DFT results

Crystal & Symmetry & Functional & Result \\
\hline
Mg-Ir compound Mg₂Ir & No. 140 & r²SCAN & interband ε2 at 0.5 eV 20; interband ε2 at 0.75 eV 14; interband ε2 at 1 eV 11; interband ε2 at 1.25 eV 9.5; interband ε2 at 1.5 eV 12; interband ε2 at 2 eV 11 \\
Pt-Cu compound PtCu₅ & No. 8 & r²SCAN & interband ε2 at 3 eV 9.5; interband ε2 at 5 eV 4.9 \\
HfSiAs & P4/nmm & r²SCAN & interband ε2 at 0.5 eV 25; interband ε2 at 0.75 eV 17; interband ε2 at 1 eV 17; interband ε2 at 1.25 eV 14; interband ε2 at 1.5 eV 11; interband ε2 at 2 eV 12 \\
UMnAl2 & Cmcm & r²SCAN & interband ε2 at 0.5 eV 39; interband ε2 at 0.75 eV 28; interband ε2 at 1 eV 21; interband ε2 at 1.25 eV 23; interband ε2 at 1.5 eV 23; interband ε2 at 2 eV 24 \\
Sr-Ag-Sn compound SrAg₃Sn & No. 8 & r²SCAN & interband ε2 at 3 eV 7.9; interband ε2 at 5 eV 4.0 \\
Tb-Ni-Ga compound TbNiGa & No. 62 & r²SCAN & interband ε2 at 0.5 eV 83; interband ε2 at 0.75 eV 62; interband ε2 at 1 eV 42; interband ε2 at 1.25 eV 23; interband ε2 at 1.5 eV 19; interband ε2 at 2 eV 19 \\
palladium zinc antimonide Pd₉Zn₂Sb & No. 123 & r²SCAN & interband ε2 at 0.5 eV 68; interband ε2 at 0.75 eV 56; interband ε2 at 1 eV 42; interband ε2 at 1.25 eV 35; interband ε2 at 1.5 eV 37; interband ε2 at 2 eV 23 \\
Cr-Ni-Rh compound Cr₂NiRh₅ & No. 139 & r²SCAN & interband ε2 at 3 eV 21; interband ε2 at 5 eV 5.1 \\
Sc-Nb-Ni-Al compound ScNbNi₄Al₂ & No. 123 & r²SCAN & interband ε2 at 0.5 eV 54; interband ε2 at 0.75 eV 43; interband ε2 at 1 eV 23; interband ε2 at 1.25 eV 16; interband ε2 at 1.5 eV 13; interband ε2 at 2 eV 15 \\
V-Rh-Pt compound VRhPt & No. 63 & r²SCAN & interband ε2 at 0.5 eV 55; interband ε2 at 0.75 eV 55; interband ε2 at 1 eV 51; interband ε2 at 1.25 eV 50; interband ε2 at 1.5 eV 43; interband ε2 at 2 eV 45 \\
Ba-Pd-Zn-Sn compound Ba₂Pd₃ZnSn₄ & No. 115 & r²SCAN & interband ε2 at 0.5 eV 54; interband ε2 at 0.75 eV 37; interband ε2 at 1 eV 28; interband ε2 at 1.25 eV 22; interband ε2 at 1.5 eV 17; interband ε2 at 2 eV 13 \\
Cu-Ti-Sn compound Cu₂TiSn & No. 123 & r²SCAN & interband ε2 at 0.5 eV 91; interband ε2 at 0.75 eV 55; interband ε2 at 1 eV 38; interband ε2 at 1.25 eV 23; interband ε2 at 1.5 eV 17; interband ε2 at 2 eV 13 \\
Cs-Bi compound Cs₂Bi₃ & No. 69 & r2SCAN+rVV10 & interband ε2 at 3 eV 8.1; interband ε2 at 5 eV 4.0 \\
Ca-Ir-Ga compound CaIr₂Ga₅ & No. 71 & r²SCAN & interband ε2 at 3 eV 11; interband ε2 at 5 eV 8.9 \\
NiSe2 & P-3m1 & r2SCAN+rVV10 & interband ε2 at 0.5 eV 37; interband ε2 at 0.75 eV 40; interband ε2 at 1 eV 32; interband ε2 at 1.25 eV 34; interband ε2 at 1.5 eV 29; interband ε2 at 2 eV 24 \\
Sc-Co-Zn compound Sc₅CoZn₄ & No. 123 & r²SCAN & interband ε2 at 3 eV 12; interband ε2 at 5 eV 7.7 \\
palladium gold germanide Pd₅AuGe & No. 123 & r²SCAN & interband ε2 at 3 eV 12; interband ε2 at 5 eV 5.5 \\
Ca-La-Ir compound Ca₂LaIr₂ & No. 71 & r²SCAN & interband ε2 at 0.5 eV 31; interband ε2 at 0.75 eV 15; interband ε2 at 1 eV 29; interband ε2 at 1.25 eV 25; interband ε2 at 1.5 eV 17; interband ε2 at 2 eV 18 \\
barium actinium manganese oxide BaAcMnO₄ & No. 107 & r2SCAN+U & interband ε2 at 3 eV 0.76; interband ε2 at 5 eV 1.3 \\
Sc4OsGa3 & P4/mmm & r²SCAN & interband ε2 at 0.5 eV 12; interband ε2 at 0.75 eV 6.4; interband ε2 at 1 eV 14; interband ε2 at 1.25 eV 23; interband ε2 at 1.5 eV 30; interband ε2 at 2 eV 29 \\
Y2ZrRh3 & P-3m1 & r²SCAN & interband ε2 at 0.5 eV 72; interband ε2 at 0.75 eV 35; interband ε2 at 1 eV 26; interband ε2 at 1.25 eV 20; interband ε2 at 1.5 eV 17; interband ε2 at 2 eV 12 \\
gold mercury bromide AuHg₃Br & No. 166 & r2SCAN+rVV10 & interband ε2 at 3 eV 7.8; interband ε2 at 5 eV 5.9 \\
barium magnesium copper silicide BaMgCu₂Si₂ & No. 164 & r²SCAN & interband ε2 at 3 eV 14; interband ε2 at 5 eV 7.7 \\
lanthanum nickel gold silicide La₂Ni₃AuSi₄ & No. 115 & r²SCAN & interband ε2 at 0.5 eV 41; interband ε2 at 0.75 eV 29; interband ε2 at 1 eV 26; interband ε2 at 1.25 eV 23; interband ε2 at 1.5 eV 15; interband ε2 at 2 eV 13 \\